DFT results

Crystal; Symmetry; System; Functional; Result; lab value
Ti3Sb; P63/mmc; -; DFT (r2SCAN); "ρ 6.23 g cm⁻³; formation energy with respect to competing phases 54 meV/atom; E_coh per atom 4.54 eV/atom; D(EF) 1.03 per eV per atom"; -
KNaBe2Sb2; P-6m2; -; DFT (r2SCAN); "ρ 3.49 g cm⁻³; formation energy with respect to competing phases 30 meV/atom; E_coh per atom 2.75 eV/atom"; -
CHPO; P3m1; -; optB86b-vdW; "ρ 2.76 g cm⁻³; formation energy with respect to competing phases 158 meV/atom"; -
Ag2S; Pca2_1; -; DFT (r2SCAN); "ρ 6.56 g cm⁻³; E_coh per atom 3.03 eV/atom"; "Ag2S (P21/c): cohesive energy = 3.03 eV per atom (heats of formation); Ag2S (acanthite, P21/c): density = 7.2 g/cm³ (printed as specific gravity)"
U9C3P2S4; P-3m1; -; DFT (r2SCAN); "ρ 10.89 g cm⁻³; E_coh per atom 6.19 eV/atom; D(EF) 0.97 per eV per atom"; -
Mg2BiI; P-3m1; -; r²SCAN+rVV10; "ρ 5.18 g cm⁻³; formation energy with respect to competing phases 44 meV/atom; E_coh per atom 2.51 eV/atom"; -
BiPoF; P-3m1; -; r²SCAN+rVV10; "ρ 9.09 g cm⁻³; formation energy with respect to competing phases 133 meV/atom; E_coh per atom 3.10 eV/atom"; -
TlAcSe2; Fm-3m; -; r²SCAN+rVV10; "ρ 8.88 g cm⁻³; formation energy with respect to competing phases 97 meV/atom; E_coh per atom 4.47 eV/atom"; -
CsAu; Pm-3m; +1.2% biaxial strain in the (110) plane; DFT-PBEsol; "ρ 7.542 g cm⁻³; mean distance to the closest neighbouring atom 3.590 Å; shortest center-to-vertex distance in the Au coordination polyhedron 3.590 Å; longest Au–neighbour distance in the first coordination sphere 3.637 Å; out-of-plane strain ε⊥ for the (110) orientation -0.752 %"; unstrained CsAu (CsCl type, Pm-3m): density = 7.065 g/cm³
KBeP; P2_13; -; DFT (r2SCAN); "ρ 2.18 g cm⁻³; formation energy with respect to competing phases 228 meV/atom; E_coh per atom 3.05 eV/atom"; -
LiNbO3-type LiTaO3; -; -; DFT (LDA); "ρ 7.666 g cm⁻³; mean distance to the closest neighbouring atom 1.932 Å; lattice parameter a 5.085 Å; lattice parameter c 13.69 Å; mean Ta–neighbor distance (6 nearest neighbors) 1.979 Å"; density = 7.46 g/cm³ (trigonal (3m), single crystal), a = 5.153, c = 13.755 Å (rhombohedral)
ZrTi3O8; C222; -; DFT-PBEsol; "ρ 4.162 g cm⁻³; mean distance to the closest neighbouring atom 1.939 Å; lattice parameter a 5.406 Å; unit cell dimension b 9.893 Å; lattice parameter c 5.414 Å; mean Ti–neighbor distance (6 nearest neighbors) 1.961 Å"; -
K13Fe4O17; I-4; -; r²SCAN+U; "ρ 2.61 g cm⁻³; formation energy with respect to competing phases 43 meV/atom"; -
KLiZrF6; P-31c; -; DFT-PBE; "ρ 2.75 g cm⁻³; formation energy with respect to competing phases -5 meV/atom; E_coh per atom 5.16 eV/atom"; -
Hg3Se2Cl2; I213; -; DFT (r2SCAN); "ρ 7.12 g cm⁻³; formation energy with respect to competing phases -56 meV/atom; E_coh per atom 1.86 eV/atom"; density = 7.65 g/cm³ (cubic, X-ray density)
YScAl; Pnma; -; DFT (r2SCAN); "ρ 3.70 g cm⁻³; formation energy with respect to competing phases 20 meV/atom; E_coh per atom 4.25 eV/atom; D(EF) 0.87 per eV per atom"; -
Bi2CuO4Br; P4/mbm; -; r²SCAN+rVV10; "ρ 8.04 g cm⁻³; formation energy with respect to competing phases 67 meV/atom; E_coh per atom 3.83 eV/atom"; -
PdTe2; P-3m1; -; vdW-DF-cx; "ρ 8.29 g cm⁻³; formation energy with respect to competing phases -45 meV/atom; D(EF) 0.50 per eV per atom"; density = 8.33 g/cm³ (Cd(OH)2 (C6) type, single crystal, pycnometry)
LiNiH3; Pm-3m; -; DFT (r2SCAN); "ρ 3.41 g cm⁻³; formation energy with respect to competing phases -21 meV/atom; E_coh per atom 2.93 eV/atom; D(EF) 0.14 per eV per atom"; -
Na5I4Cl; Cmc2_1; -; DFT-PBE; "ρ 3.22 g cm⁻³; formation energy with respect to competing phases 21 meV/atom; E_coh per atom 2.58 eV/atom"; -
Ba2Rh2I; P63/mmc; -; DFT (r2SCAN); "ρ 6.19 g cm⁻³; formation energy with respect to competing phases -66 meV/atom; E_coh per atom 4.09 eV/atom; D(EF) 0.66 per eV per atom"; -
RbAgMnF6; F-43m; -; r²SCAN+U; ρ 4.08 g cm⁻³; -
KLiFe2O4; P2_1; -; DFT (r2SCAN); "ρ 3.18 g cm⁻³; formation energy with respect to competing phases 38 meV/atom; E_coh per atom 4.72 eV/atom"; -
vacancy-ordered double perovskite Rb2PdCl6; -; -; r²SCAN+rVV10; "ρ 3.47 g cm⁻³; E_coh per atom 3.05 eV/atom"; -
CsMnO4; I4_1/amd; -; DFT-PBE; "ρ 3.36 g cm⁻³; formation energy with respect to competing phases 5 meV/atom; E_coh per atom 4.44 eV/atom"; CsMnO4 (orthorhombic, Pnma): density = 3.597 g/cm³
RhO2H; Pnnm; -; DFT (r2SCAN); "ρ 6.16 g cm⁻³; E_coh per atom 4.33 eV/atom"; -
K2CuCd2O2(CO3)2; Cmce; -; DFT (r2SCAN); "ρ 4.71 g cm⁻³; formation energy with respect to competing phases 51 meV/atom; E_coh per atom 4.53 eV/atom"; -
Ni4Sb2O9; Cc; -; r²SCAN+U; "ρ 6.48 g cm⁻³; formation energy with respect to competing phases 37 meV/atom"; -
CuNCl; Pbam; -; r²SCAN+rVV10; "ρ 2.90 g cm⁻³; E_coh per atom 3.75 eV/atom"; -
CsH; Cmcm; -; r²SCAN+rVV10; "ρ 3.94 g cm⁻³; formation energy with respect to competing phases 16 meV/atom; E_coh per atom 1.84 eV/atom"; "CsH (Fm-3m): cohesive energy = 82 kcal/mol; CsH (cubic, Fm-3m): density = 3.42 g/cm³ (298 K)"
TiW3; Fm-3m; -; DFT-PBE; "ρ 15.56 g cm⁻³; formation energy with respect to competing phases 8 meV/atom; E_coh per atom 7.68 eV/atom; D(EF) 0.83 per eV per atom"; -
TlSbB2O6; Cc; -; DFT (r2SCAN); "ρ 5.77 g cm⁻³; E_coh per atom 5.38 eV/atom"; -